{"formula": "RhCu5", "sg": "C2/m", "xc": "DFT-r2SCAN", "intensity reflection coefficient at 450 nm [%]": 60, "intensity reflection coefficient at 550 nm [%]": 63, "intensity reflection coefficient at 633 nm [%]": 66, "intensity reflection coefficient at 650 nm [%]": 66}
{"formula": "Cu2SrOSe", "sg": "Cmcm, no. 63", "xc": "DFT-r2SCAN", "intensity reflection coefficient at 450 nm [%]": 32, "intensity reflection coefficient at 550 nm [%]": 31, "intensity reflection coefficient at 633 nm [%]": 29, "intensity reflection coefficient at 650 nm [%]": 29}
{"formula": "Sc8As3Se4S", "sg": "R-3m, no. 166", "xc": "DFT-r2SCAN", "intensity reflection coefficient at 450 nm [%]": 28, "intensity reflection coefficient at 550 nm [%]": 23, "intensity reflection coefficient at 633 nm [%]": 20, "intensity reflection coefficient at 650 nm [%]": 20}
{"formula": "MgSc3S4", "sg": "I4/mmm", "xc": "DFT-r2SCAN", "intensity reflection coefficient at 450 nm [%]": 4, "intensity reflection coefficient at 550 nm [%]": 47, "intensity reflection coefficient at 633 nm [%]": 67, "intensity reflection coefficient at 650 nm [%]": 70}
{"formula": "Sn2GaGe", "sg": "I-42d, no. 122", "xc": "DFT-r2SCAN", "intensity reflection coefficient at 450 nm [%]": 37, "intensity reflection coefficient at 550 nm [%]": 31, "intensity reflection coefficient at 633 nm [%]": 34, "intensity reflection coefficient at 650 nm [%]": 35}
{"formula": "TiCoRhGe", "sg": "F-43m", "xc": "DFT-r2SCAN", "intensity reflection coefficient at 450 nm [%]": 51, "intensity reflection coefficient at 550 nm [%]": 55, "intensity reflection coefficient at 633 nm [%]": 50, "intensity reflection coefficient at 650 nm [%]": 49}
{"formula": "FeMn5V4", "sg": "P4/mmm, no. 123", "xc": "DFT-r2SCAN", "intensity reflection coefficient at 450 nm [%]": 49, "intensity reflection coefficient at 550 nm [%]": 47, "intensity reflection coefficient at 633 nm [%]": 46, "intensity reflection coefficient at 650 nm [%]": 47}
{"formula": "WTi2Zr", "sg": "P4/mmm, no. 123", "xc": "DFT-r2SCAN", "intensity reflection coefficient at 450 nm [%]": 50, "intensity reflection coefficient at 550 nm [%]": 56, "intensity reflection coefficient at 633 nm [%]": 57, "intensity reflection coefficient at 650 nm [%]": 58}
{"formula": "Al4Ni2Sc5", "sg": "Pbam, no. 55", "xc": "DFT-r2SCAN", "intensity reflection coefficient at 450 nm [%]": 51, "intensity reflection coefficient at 550 nm [%]": 54, "intensity reflection coefficient at 633 nm [%]": 53, "intensity reflection coefficient at 650 nm [%]": 54}
{"formula": "AlW2TiC2", "sg": "P63/mmc, no. 194", "xc": "DFT-r2SCAN", "intensity reflection coefficient at 450 nm [%]": 45, "intensity reflection coefficient at 550 nm [%]": 47, "intensity reflection coefficient at 633 nm [%]": 49, "intensity reflection coefficient at 650 nm [%]": 49}
{"formula": "GaIn2La3", "sg": "P-3m1, no. 164", "xc": "DFT-r2SCAN", "intensity reflection coefficient at 450 nm [%]": 58, "intensity reflection coefficient at 550 nm [%]": 63, "intensity reflection coefficient at 633 nm [%]": 58, "intensity reflection coefficient at 650 nm [%]": 58}
{"formula": "Sc3PtGa2", "sg": "P4/mmm", "xc": "DFT-r2SCAN", "intensity reflection coefficient at 450 nm [%]": 50, "intensity reflection coefficient at 550 nm [%]": 55, "intensity reflection coefficient at 633 nm [%]": 58, "intensity reflection coefficient at 650 nm [%]": 59}
{"formula": "AlRu6Ta5", "sg": "Immm, no. 71", "xc": "DFT-r2SCAN", "intensity reflection coefficient at 450 nm [%]": 54, "intensity reflection coefficient at 550 nm [%]": 53, "intensity reflection coefficient at 633 nm [%]": 55, "intensity reflection coefficient at 650 nm [%]": 55}
{"formula": "GaZn2Y2", "sg": "C2/m, no. 12", "xc": "DFT-r2SCAN", "intensity reflection coefficient at 450 nm [%]": 43, "intensity reflection coefficient at 550 nm [%]": 49, "intensity reflection coefficient at 633 nm [%]": 55, "intensity reflection coefficient at 650 nm [%]": 56}
{"formula": "IrRhMg4Si2", "sg": "P-6m2, no. 187", "xc": "DFT-r2SCAN", "intensity reflection coefficient at 450 nm [%]": 55, "intensity reflection coefficient at 550 nm [%]": 51, "intensity reflection coefficient at 633 nm [%]": 48, "intensity reflection coefficient at 650 nm [%]": 49}
{"formula": "Ga3PdIr2", "sg": "P4/mmm, no. 123", "xc": "DFT-r2SCAN", "intensity reflection coefficient at 450 nm [%]": 41, "intensity reflection coefficient at 550 nm [%]": 49, "intensity reflection coefficient at 633 nm [%]": 56, "intensity reflection coefficient at 650 nm [%]": 57}
{"formula": "Nb2GeC MAX phase", "xc": "DFT-r2SCAN", "intensity reflection coefficient at 450 nm [%]": 53, "intensity reflection coefficient at 550 nm [%]": 50, "intensity reflection coefficient at 633 nm [%]": 52, "intensity reflection coefficient at 650 nm [%]": 52}
{"formula": "Sn4PdRhSr2", "sg": "Amm2, no. 38", "xc": "DFT-r2SCAN", "intensity reflection coefficient at 450 nm [%]": 44, "intensity reflection coefficient at 550 nm [%]": 41, "intensity reflection coefficient at 633 nm [%]": 43, "intensity reflection coefficient at 650 nm [%]": 44}
{"formula": "Al9Y2Ca", "sg": "R-3m, no. 166", "xc": "DFT-r2SCAN", "intensity reflection coefficient at 450 nm [%]": 64, "intensity reflection coefficient at 550 nm [%]": 63, "intensity reflection coefficient at 633 nm [%]": 68, "intensity reflection coefficient at 650 nm [%]": 69}
{"formula": "Zn3CaBa2", "sg": "Cmmm, no. 65", "xc": "DFT-r2SCAN", "intensity reflection coefficient at 450 nm [%]": 57, "intensity reflection coefficient at 550 nm [%]": 59, "intensity reflection coefficient at 633 nm [%]": 58, "intensity reflection coefficient at 650 nm [%]": 58}
{"formula": "TiPdAl5", "sg": "P4/mmm", "xc": "DFT-r2SCAN", "intensity reflection coefficient at 450 nm [%]": 45, "intensity reflection coefficient at 550 nm [%]": 50, "intensity reflection coefficient at 633 nm [%]": 50, "intensity reflection coefficient at 650 nm [%]": 51}
{"formula": "WNb4Ta4", "sg": "I4/mmm, no. 139", "xc": "DFT-r2SCAN", "intensity reflection coefficient at 450 nm [%]": 50, "intensity reflection coefficient at 550 nm [%]": 48, "intensity reflection coefficient at 633 nm [%]": 51, "intensity reflection coefficient at 650 nm [%]": 52}
{"formula": "Sn2SrP2", "sg": "R-3m, no. 166", "xc": "r²SCAN+rVV10", "intensity reflection coefficient at 450 nm [%]": 48, "intensity reflection coefficient at 550 nm [%]": 43, "intensity reflection coefficient at 633 nm [%]": 42, "intensity reflection coefficient at 650 nm [%]": 43}
{"formula": "Rh4LaSe8", "sg": "R-3m, no. 166", "xc": "DFT-r2SCAN", "intensity reflection coefficient at 450 nm [%]": 42, "intensity reflection coefficient at 550 nm [%]": 44, "intensity reflection coefficient at 633 nm [%]": 42, "intensity reflection coefficient at 650 nm [%]": 42}